alpha-Ge3N4, Ga incorporated on the Ge sublattice
functional: the study of a defect in HSE06 (with r²SCAN's lattice and size correction)
HSE06 donor ionization energy: 3.81 eV
acceptor transition level of the defect above the valence band maximum (HSE06): 0.80 eV
HSE06 depth of the defect's deepest level from the nearer band edge: 0.80 eV

β-PbO (space group Pbcm), Cu incorporated on the Pb sublattice
functional: the study of a defect in HSE06 (with r²SCAN+rVV10's lattice and size correction)
HSE06 donor ionization energy: 2.45 eV
acceptor transition level of the defect above the valence band maximum (HSE06): 2.27 eV
HSE06 depth of the defect's deepest level from the nearer band edge: 0.72 eV